First-principles data

Crystal & Symmetry & Functional & Remark & Result \\
\hline
alpha-MnSe & Fm-3m, No. 225 & PBEsol & not the ground state & total magnetic moment 4.31 μB/formula unit \\
FeBi & Cmcm, No. 63 & r2SCAN & not the ground state & magnetic moment 0.00 μB per formula unit \\
Sn$_{17}$Ge$_{2}$ & P1, No. 1 & HSEsol & - & total spin moment 0.00 μB/formula unit \\
pyrite-type PdN$_{2}$ & Pa-3, No. 205 & r2SCAN & - & total magnetic moment 0.00 μB/formula unit \\
Ag$_{3}$BS$_{3}$ & R3, No. 146 & r²SCANh & - & net magnetic moment 0.00 μB/formula unit \\
ZrCoNiZn & F-43m, No. 216 & r2SCAN & - & total spin moment 0.00 μB per formula unit \\
ZnInON & P3m1, No. 156 & HSE06 & - & net magnetic moment 0.00 μB per formula unit \\
NdTiNbO$_{6}$ & Pna2$_{1}$, No. 33 & r2SCAN & 4f moments left out & magnetic moment per formula unit 0.00 μB \\
In2CrTe6 & P1 & r²SCAN+rVV10 & the magnetic order is undecided & total magnetic moment 0.75 μB per formula unit \\
WCoB & Pnma & r²SCAN+rVV10 & - & magnetic moment per formula unit 0.00 μB \\
ScPd$_{5}$H$_{3}$ & Amm2, No. 38 & PBEsol & - & net moment per formula unit 0.00 μB \\
CrSe$_{2}$ & Pa-3, No. 205 & r2SCAN & another spin order may be lower & magnetic moment 2.15 μB per formula unit \\
KNa$_{5}$(PO$_{4}$)$_{2}$ & P2$_{1}$, No. 4 & r2SCAN & - & magnetic moment per formula unit 0.00 μB \\
Pb$_{2}$TiNbO$_{6}$ & P4/mmm, No. 123 & rVV10 & - & magnetic moment 0.07 μB per formula unit \\
BaSc$_{4}$Au$_{3}$Sn & P4/nmm, No. 129 & r2SCAN & - & magnetic moment 0.00 μB/formula unit \\
BaCrSbO6 & P312 & r²SCAN+U & - & magnetic moment per formula unit 0.00 μB \\
CoPd5Pb3BiSe4 & P1 & r2SCAN & the magnetic order is undecided & net magnetic moment 1.86 μB per formula unit \\
Sr$_{5}$EuMg$_{2}$Ag$_{4}$ & I4/mmm, No. 139 & PBEsol & another spin order may be lower & magnetic moment 7.29 μB per formula unit \\
CsNaAg$_{2}$Te$_{2}$ & I4/mcm, No. 140 & r2SCAN & - & magnetic moment 0.00 μB per formula unit \\
MgV$_{2}$O$_{5}$ & Cmcm, No. 63 & r²SCAN+U+rVV10 & - & total magnetic moment 0.00 μB/formula unit \\
FeAs$_{2}$O & Pmc2$_{1}$, No. 26 & r²SCAN+rVV10 & - & magnetic moment 0.00 μB per formula unit \\
Ba$_{2}$BiScO$_{6}$ & Fm-3m, No. 225 & PBE & - & magnetic moment 0.00 μB/formula unit \\
Zn$_{2}$SiS$_{4}$ & Pmn2$_{1}$, No. 31 & r²SCAN+rVV10 & - & net magnetic moment 0.00 μB per formula unit \\
Y4Ni3Zn & Pm & r2SCAN & - & net magnetic moment 0.00 μB per formula unit \\
ThCu$_{2}$As$_{2}$ & Pnma, No. 62 & r2SCAN & - & magnetic moment per formula unit 0.00 μB \\
Y$_{2}$SiSe & I4$_{1}$/amd, No. 141 & r²SCAN+rVV10 & - & magnetic moment 0.00 μB per formula unit \\
RbCaPd4Tl2 & P2/m & r2SCAN & - & total spin moment 0.00 μB per formula unit \\
BaPa$_{2}$O$_{6}$ & P6$_{3}$/mmc, No. 194 & r2SCAN & - & total magnetic moment 0.00 μB per formula unit \\
TiV3O6 & R3 & TASK & other calculations of this phase find no net moment & net magnetic moment 7.0 μB/formula unit \\
CdMoF$_{6}$ & R-3, No. 148 & HSE06 & - & M$_{tot}$ per f.u. 2.0 Bohr magnetons \\
Zn$_{2}$ZrGeN$_{4}$ & Pc, No. 7 & r2SCAN & - & total magnetic moment per formula unit 0.00 μB \\
Rh$_{2}$Sn & Pnma, No. 62 & r2SCAN & the magnetic order is undecided & total spin moment 0.32 μB/formula unit \\